r2SCAN+rVV10 predicts that ScVWO₇ [P2₁/c, no. 14] has a unit cell volume (80 atoms) of 998.4 Å³. DFT-HSE06 gives PbHg₄S₅ [I4̄m2, no. 119] a unit cell volume (20 atoms) of 556.3 Å³. HSEsol gives CsAlTe₂ [I4̄2d, no. 122] a unit cell volume (Z = 4) of 614.9 Å³ and a volume per atom of 38.43 Å³. GAM gives Pb₃SnS₄ [C2/m, no. 12] a unit cell volume (16 atoms) of 452.6 Å³.